DFT results

| crystal | space group | method | unit cell volume [Å³] | number of formula units Z |
|---|---|---|---|---|
| monoclinic Pb6Sn2Te3S5 | Cm | PET-MAD-S 1.6 (machine-learned potential) | 973.8 | 2 |